Simulation summary

orthorhombic Au2Mg5Ge (Pbam, orthorhombic) / r²SCAN / electric field gradient V_zz at Ge: 10.4 ×10²¹ V/m² / η_Q(Ge): 0.42 / Ge quadrupolar coupling magnitude: 49.3 MHz / highest ν_NQR(Ge): 8.09 MHz
Ti2TaSn (Cmcm) / r²SCAN / electric field gradient V_zz at Ti: 3.75 ×10²¹ V/m² / η_Q(Ti): 0.86 / Ti quadrupolar coupling magnitude: 22.4 MHz / highest ν_NQR(Ti): 4.42 MHz / electric field gradient V_zz at Ta: 13.0 ×10²¹ V/m² / η_Q(Ta): 0.03
triclinic Au5Pd4Hf (P-1, triclinic) / r²SCAN / electric field gradient V_zz at Hf: 5.80 ×10²¹ V/m² / Hf quadrupolar coupling magnitude: 472 MHz / highest ν_NQR(Hf): 100 MHz
rhombohedral BaMnB2O6 (R-3, rhombohedral) / r2SCAN+U / electric field gradient V_zz at Ba: -11.5 ×10²¹ V/m² / η_Q(Ba): 0.00 / Ba quadrupolar coupling magnitude: 65.8 MHz / highest ν_NQR(Ba): 32.9 MHz / electric field gradient V_zz at Mn: 0.29 ×10²¹ V/m² / η_Q(Mn): 0.00
monoclinic HgRb2PoS (P21/m, monoclinic) / r2SCAN+rVV10 / electric field gradient V_zz at Po: -72.0 ×10²¹ V/m² / η_Q(Po): 0.90 / electric field gradient V_zz at S: 15.1 ×10²¹ V/m² / η_Q(S): 0.26 / S quadrupolar coupling magnitude: 25.3 MHz / highest ν_NQR(S): 12.8 MHz
Pt2TiSi (Cmcm) / r²SCAN / electric field gradient V_zz at Ti: 1.49 ×10²¹ V/m² / η_Q(Ti): 0.08 / Ti quadrupolar coupling magnitude: 8.88 MHz / highest ν_NQR(Ti): 1.90 MHz / electric field gradient V_zz at Si: -0.40 ×10²¹ V/m²
babingtonite (Ca2Fe2Si5O15H) / r2SCAN+U / electric field gradient V_zz at H: 2.40 ×10²¹ V/m² / η_Q(H): 0.17 / H quadrupolar coupling magnitude: 0.166 MHz / highest ν_NQR(H): 0.132 MHz
monoclinic TaTlOBr2Cl2 (C2, monoclinic) / r2SCAN+rVV10 / electric field gradient V_zz at O: 0.98 ×10²¹ V/m² / η_Q(O): 0.92 / O quadrupolar coupling magnitude: 0.608 MHz / highest ν_NQR(O): 0.163 MHz / electric field gradient V_zz at Br: 18.4 ×10²¹ V/m² / η_Q(Br): 0.52
triclinic C13H15NO2 (P-1, triclinic) / r2SCAN+rVV10 / electric field gradient V_zz at N: -9.96 ×10²¹ V/m² / η_Q(N): 0.86 / N quadrupolar coupling magnitude: 4.92 MHz / highest ν_NQR(N): 4.76 MHz
orthorhombic Ta2O5 (Pbam, orthorhombic) / r²SCAN / electric field gradient V_zz at Ta: 28.7 ×10²¹ V/m² / η_Q(Ta): 0.10 / Ta quadrupolar coupling magnitude: 2202 MHz / highest ν_NQR(Ta): 471 MHz
CuCoCrF6 (P-31c) / r2SCAN+U / electric field gradient V_zz at F: -8.41 ×10²¹ V/m² / η_Q(F): 0.52
orthorhombic SnPtCe (Pnma, orthorhombic) / r²SCAN / electric field gradient V_zz at Sn: 9.39 ×10²¹ V/m² / η_Q(Sn): 0.15
hexagonal GaAg2Sc (P63/mmc, hexagonal) / r²SCAN / electric field gradient V_zz at Sc: -0.98 ×10²¹ V/m² / η_Q(Sc): 0.00 / Sc quadrupolar coupling magnitude: 5.21 MHz / highest ν_NQR(Sc): 1.12 MHz / electric field gradient V_zz at Ag: -1.86 ×10²¹ V/m² / η_Q(Ag): 0.00
monoclinic FrLiSO3·2H2O (Cm, monoclinic) / r²SCAN / electric field gradient V_zz at Fr: 20.4 ×10²¹ V/m² / η_Q(Fr): 0.12 / electric field gradient V_zz at Li: 0.075 ×10²¹ V/m² / η_Q(Li): 0.35 / Li quadrupolar coupling magnitude: 0.073 MHz / highest ν_NQR(Li): 0.037 MHz
orthorhombic AuY2S (Cmcm, orthorhombic) / r²SCAN / electric field gradient V_zz at S: -1.92 ×10²¹ V/m² / η_Q(S): 0.58 / S quadrupolar coupling magnitude: 3.22 MHz / highest ν_NQR(S): 1.70 MHz
monoclinic AuRh2Mg8 (C2/m, monoclinic) / r²SCAN / electric field gradient V_zz at Rh: -1.15 ×10²¹ V/m² / η_Q(Rh): 0.93
rhombohedral Zn8VZr3 (R3m, rhombohedral) / r²SCAN / electric field gradient V_zz at V: -0.29 ×10²¹ V/m² / η_Q(V): 0.00 / V quadrupolar coupling magnitude: 0.370 MHz / highest ν_NQR(V): 0.079 MHz
orthorhombic AgRb2BrF3 (Amm2, orthorhombic) / r²SCAN / electric field gradient V_zz at Rb: 3.26 ×10²¹ V/m² / η_Q(Rb): 0.28 / Rb quadrupolar coupling magnitude: 10.5 MHz / highest ν_NQR(Rb): 5.33 MHz / electric field gradient V_zz at Ag: 5.91 ×10²¹ V/m² / η_Q(Ag): 0.23
LaRhSb (Pnma) / r²SCAN / electric field gradient V_zz at Sb: 6.42 ×10²¹ V/m² / η_Q(Sb): 0.16 / Sb quadrupolar coupling magnitude: 84.3 MHz / highest ν_NQR(Sb): 25.2 MHz
rhombohedral Nb6EuCs2Br18 (R-3, rhombohedral) / r2SCAN+rVV10 / electric field gradient V_zz at Cs: 2.76 ×10²¹ V/m² / η_Q(Cs): 0.00 / Cs quadrupolar coupling magnitude: 0.229 MHz / highest ν_NQR(Cs): 0.049 MHz / electric field gradient V_zz at Eu: -0.86 ×10²¹ V/m² / η_Q(Eu): 0.00
orthorhombic GaFeCa2O5 (Pnma, orthorhombic) / r2SCAN+U / electric field gradient V_zz at Ca: 2.86 ×10²¹ V/m² / η_Q(Ca): 0.47 / Ca quadrupolar coupling magnitude: 2.83 MHz / highest ν_NQR(Ca): 0.592 MHz / electric field gradient V_zz at Fe: 8.11 ×10²¹ V/m² / η_Q(Fe): 0.29
monoclinic In2AgPo3At (Cm, monoclinic) / r2SCAN+rVV10 / electric field gradient V_zz at Ag: -4.50 ×10²¹ V/m² / η_Q(Ag): 0.28 / electric field gradient V_zz at At: 104 ×10²¹ V/m² / η_Q(At): 0.67
Ti3Pd2Al3 (Immm) / r²SCAN / electric field gradient V_zz at Pd: -1.73 ×10²¹ V/m² / η_Q(Pd): 0.44 / Pd quadrupolar coupling magnitude: 27.7 MHz / highest ν_NQR(Pd): 8.02 MHz
tetragonal Zn2RhMgBa (P4/mmm, tetragonal) / r²SCAN / electric field gradient V_zz at Ba: -1.22 ×10²¹ V/m² / η_Q(Ba): 0.00 / Ba quadrupolar coupling magnitude: 6.98 MHz / highest ν_NQR(Ba): 3.49 MHz / electric field gradient V_zz at Mg: -3.59 ×10²¹ V/m² / η_Q(Mg): 0.00